Calculated properties

[DFT (r2SCAN)] GdB3O6 (P-1): frequency of the lowest Γ-point optical mode = 68 cm-1